| Crystal | Space group | Case | Functional | Remark | Result |
|---|---|---|---|---|---|
| BeZn5SSe5 | Pm | at 0.5 GPa | r2SCAN | without LO-TO splitting | highest optical phonon frequency at Γ 478 1/cm |
| 2H-moly disulfide | - | vanadium at the Mo position, in the growth that favours it most | r²SCAN+rVV10 with HSE06 band edges | - | defect formation energy at mid-gap -0.26 eV |